Simulation summary

crystal; symmetry; theory; result
Ca₂HgSn; Fm3̄m, No. 225; r2SCAN shifted to the HSE06 gap; "α_dir(589 nm) 81 per μm; ideal solar cell efficiency for a 0.5 μm thick absorber with direct absorption only 3.1 %"
Rh₂RuIrSe₈; P2/m, No. 10; DFT (r2SCAN); "Im ε_inter at ħω = 3 eV 19; Im ε_inter at ħω = 5 eV 8.6"